Computed values

Co6N (P-31m), no spin by DFT-LDA (remark: doubtful: it includes the strain energy of another functional's geometry) -> energy relative to the ferromagnetically initialized state 113.2 meV per Co atom